Calculated properties

| Crystal | Symmetry | Case | Functional | E_vac − EF [eV] |
|---|---|---|---|---|
| intermetallic Co4Ni5 | I4/mmm | (100) facet, thickness t = 11.0 Å | DFT (r2SCAN) | 4.58 |
| ZnTi6N4 (zinc titanium nitride) | Cmcm | (130) facet, terminated by 3 Ti, with 2 N beneath | DFT (r2SCAN) | 3.27 |
| intermetallic Er2Pd2In | P4/mbm | (100) facet, Pd-terminated, with Er beneath | DFT (r2SCAN) | 3.75 |
| intermetallic Ag4Al5 | P-1 | (010) facet, thickness t = 8.5 Å | DFT-PBEsol | 4.22 |